Simulation summary

BiSb7Te12 in C2/m, p-type transport; r2SCAN with spin–orbit coupling (remark: The undoped crystal's own electrons and holes change the coefficient by 10 μV/K or more up to 10¹⁸ per cm³ at 300 K, up to 10¹⁹ at 600 K and up to 10²⁰ at 900 K, and the second set's often at heavier doping and lower temperature too. Those values hang on the gap, and on giving electrons and holes the same relaxation time. r2SCAN usually makes a gap too narrow. In the DFT code and without spin-orbit coupling, HSE06 gives these bands a gap of 0.48 eV); (PF/τ)_max (300 K): 22 ×10¹⁰ W/(m K² s); (PF/τ)_max (600 K): 39 ×10¹⁰ W/(m K² s); (PF/τ)_max (900 K): 49 ×10¹⁰ W/(m K² s)